Simulation summary

Al3Rh5 (Cmmm); HSE06; V/N 13.4 Å3/atom
BaGaTaO5 (C2/c); r2SCAN; conduction-band effective mass at 6° from the normal to the (001) plane 0.64 m_0; electron effective mass along b 0.81 m_0; m_e* (6° from [100]) 1.2 m_0
Zn2HfF8 (C2/m); r2SCAN shifted to the HSE06 gap; refractive index in the long-wavelength limit 1.51; high-frequency dielectric constant ε_∞ 2.29; real part of the complex refractive index at 589 nm 1.52; long-wavelength refractive-index anisotropy 0.020; refractive-index anisotropy at 589 nm 0.021; Abbe number 87
AlPtTa (F-43m); PBEsol; lowest optical-branch frequency at the BZ center (negative for an imaginary mode) 183.2 cm⁻¹; signed birefringence (n_ε − n_ω) 0.000
Ta2Nb2C3 (C2/m); Eliashberg theory (on r2SCAN's linear response, with PBEsol's spin-orbit correction); Sommerfeld coefficient γ (r2SCAN, SOC-corrected where applicable) 8.37 mJ/(mol K²); T_c (anisotropic Eliashberg, r2SCAN, any SOC correction included) 0.9 K; λ_e-ph 0.43; superconducting transition temperature from isotropic Eliashberg theory 0.8 K; clean-limit London penetration depth (r2SCAN, with any spin-orbit correction) 56 nm; r2SCAN superconducting coherence length in the clean limit, including any spin-orbit correction 626 nm
Hg2Li2RbCsSe4 (Cmm2), using the CsRbLi2Hg2Te4 cell parameters; evGW0@PBEsol; calculated energy gap 3.33 eV
GaIn3Ti12 (P4/mmm); r2SCAN; ΔH_f -0.22 eV per atom
InAlN2 (I-42d), -1% uniaxial strain along [001]; r2SCAN; unit cell dimension a 4.726 angstrom; c-axis length 9.091 angstrom; ρ 5.554 g/cm³; average distance from each atom to its closest neighbor 1.962 angstrom; shortest bond length from In to its first coordination sphere 2.164 angstrom; maximum first-shell In–neighbour separation r_max 2.164 angstrom
AlAuHf (F-43m); r2SCAN; modulus of rigidity 66 GPa; Young's modulus 171 GPa
KIn4S5Cl (P21/m); r2SCAN; K 3p orbital occupancy per atom 6.0; potassium 3p band centre (filled states only, valence band top at zero) -13.11 eV; In 5s orbital occupancy per atom 1.0; indium 5s band centre (filled states only, valence band top at zero) -5.38 eV; In 5p orbital occupancy per atom 1.5; S 3p orbital occupancy per atom 4.7
Sc2Te3O9 (P6_3/m); r2SCAN; ΔH_f -2.08 eV per atom
SiC, migration of the F interstitial, 3C, 1- charge state; r2SCAN (remark: At the lowest form or the saddle a carrier is only weakly bound, and spreads over much of the supercell; At the highest saddle the closed shell isn't the lowest electronic state; this method missed its lab check); barrier to long-range migration in 3D 2.77 eV
Eu3Mn2CmO8 (Amm2); r2SCAN+U (remark: Two compounds that might be among its lowest competing phases, EuMn2CmO6 (structure by analogy, space group Pmc2_1, with 20 atoms in its primitive cell) and Eu5Cm11O24 (structure by analogy, space group P1, with 40 atoms in its primitive cell), went uncalculated, so the energy above the hull may be too low); energy above the convex hull 17 meV per atom
HfK2Te2Cl (P6_3/mmc); r2SCAN+rVV10; ρ 5.02 g/cm³; decomposition energy ΔE_d (compound minus competing phases) 41 meV per atom; atomisation energy per atom 3.92 eV per atom; electronic DOS g(E_F) 0.34 per eV per atom
Pa4MgO10 (I4/m); r2SCAN; rms displacement of Mg along c at 298 K 0.148 angstrom; 298 K rms displacement ⟨u_⊥c²⟩^(1/2) of magnesium atoms 0.155 angstrom; rms displacement of Pa along c at 298 K 0.055 angstrom; 298 K rms displacement ⟨u_⊥c²⟩^(1/2) of protactinium atoms 0.055 angstrom; rms displacement of O along c at 298 K 0.085 angstrom; 298 K rms displacement ⟨u_⊥c²⟩^(1/2) of oxygen atoms 0.086 angstrom
Sn3AlBa (P3); r2SCAN; ΔH_f -0.38 eV per atom